Simulation summary

Q: What does r2SCAN give for Ti4SnC2 (R-3m)?
A: The free-carrier plasma frequency is 3.44 eV, the rms band velocity at the Fermi level is 3.75 ×10⁵ m/s, the ρ_0 × λ is 18.0 ×10⁻¹⁶ Ω m², the minimum plasma frequency is 1.51 eV, the ω_p,max is 4.08 eV and the resistivity–mean free path product along the best axis is 12.9 ×10⁻¹⁶ Ω m².